Calculated properties

Ca2AgIn (Pmma, No. 51) by SevenNet-0 (machine-learned potential) → incompressibility 37 GPa
Mo(110)–ZnAl2O4(001) interface by r2SCAN+rVV10 → separation between the metal and substrate slabs 2.16 Å
ordered In0.875Al0.125As (F-43m, No. 216), hole carriers by r2SCAN+SOC (remark: The undoped crystal's own electrons and holes change the coefficient by 10 μV/K or more up to 10¹⁸ per cm³ at 600 K and up to 10¹⁹ at 900 K, and the second set's often at heavier doping and lower temperature too. Those values, of which some even have their sign reversed, hang on the gap, and on giving electrons and holes the same relaxation time. r2SCAN usually makes a gap too narrow. HSE06 gives these bands a gap of 0.63 eV) → (S²σ/τ)_max at T = 300 K subject to abs(S) ≥ 100 μV/K 6.5 ×10¹⁰ W/(m K² s), (S²σ/τ)_max at T = 600 K subject to abs(S) ≥ 100 μV/K 27 ×10¹⁰ W/(m K² s)
C11H14N2O (C2/c, No. 15) by r2SCAN+rVV10 → 2p-projected electron count per N site in the occupied bands 3.5, barycentre of the filled part of the N 2p band referenced to the valence band edge Ev -2.95 eV